Calculated properties

Task: estimate the AM05 result for cubic tin dioxide (Pa-3, No. 205).
Answer: volume of the unit cell (Z = 4) 134.0 Å³ and volume per atom 11.17 Å³

Task: estimate the HSE06 hybrid DFT result for 2H-LiNbSe2.
Answer: conventional cell volume (8 atoms) 142.8 Å³ and volume per atom 17.85 Å³

Q: What does HSE06 hybrid DFT give for Sr10N4SeS3 (P1)?
A: The unit cell volume is 457.2 Å³, the number of atoms in the cell is 18 and the volume per atom is 25.40 Å³.

Task: estimate the HSE06 hybrid DFT result for CaAuGe (P-6m2, No. 187).
Answer: unit cell volume 64.11 Å³ and number of formula units Z 1

Task: estimate the GGA-PBE result for Sr2HfSnO6 (I4/m, No. 87).
Answer: cell volume V 276.4 Å³ and number of atoms in the cell 20

Q: What does HSE06 hybrid DFT give for Y3ScIr4 (P4/mmm, No. 123)?
A: The unit cell volume is 151.0 Å³ and the number of formula units Z is 1.

Task: estimate the r2SCAN+D3(BJ)-ATM result for Al2Ga4P3As3 (P1, No. 1).
Answer: unit cell volume 255.8 Å³ and number of formula units Z 1

Q: What does revPBE give for infinite-layer LaNiO2?
A: The cell volume (4 atoms) is 54.24 Å³.

Q: What does PET-MAD-S 1.6 (machine-learned potential) give for RbIF (I4/mmm, No. 139)?
A: The conventional cell volume (12 atoms) is 363.2 Å³.

Q: What does r2SCANh give for lutetium oxyselenide (P-3m1, No. 164)?
A: The unit cell volume is 80.95 Å³ and the number of atoms in the cell is 5.

Q: What does r2SCAN meta-GGA give for Hg3WO6 (R-3, No. 148)?
A: The volume of the unit cell (hexagonal axes, Z = 3) is 915.6 Å³.

Q: What does r2SCAN meta-GGA give for NaAsF6 (Cm)?
A: The unit cell volume is 247.2 Å³, the number of atoms in the cell is 16 and the volume per atom is 15.45 Å³.